Simulation summary

ZrSn₃S₄Te₄ (C2); DFT (PBEsol); average nearest-neighbor distance at the 4-coordinate Zr site 2.513 Å